Task: estimate the SCAN result for Hf2 Se1 Te1 in Pc.
Answer: energy of mixing from HfSe and HfTe in the I41md structure 62.83 meV/atom